Computed values

Compound; Symmetry; Functional; Result
AgAuBaGa₂; Imm2; PBEsol; "unit cell volume 224.8 Å³; number of atoms in the cell 10"
wurtzite CdS; P6₃mc; PET-MAD-S 1.6+D3(BJ) (machine-learned potential); "unit-cell volume (4 atoms) 99.88 Å³; volume per atom 24.97 Å³"